{"compound": "hexagonal scandium osmium silicide Sc2Os3Si", "space_group": "P6_3/mmc, hexagonal", "method": "r2SCAN meta-GGA", "compression modulus [GPa]": 216}
{"compound": "rhombohedral lithium platinum oxide Li8PtO6", "space_group": "R-3, rhombohedral", "method": "HSE06 hybrid DFT", "computed E_g (direct) [eV]": 4.02, "bandgap calculated with spin–orbit coupling (SOC) [eV]": 4.01}
{"compound": "orthorhombic Ag2SnS2Te", "space_group": "Cmc2_1, orthorhombic", "system": "(100) surface, 6.1 Å thick film", "method": "DFT (PBEsol)", "surface ionization energy [eV]": 5.48}
{"compound": "hexagonal lithium borocarbide", "space_group": "P6_3/mmc, hexagonal", "method": "HSE06 hybrid DFT", "computed band-gap energy [eV]": 1.62}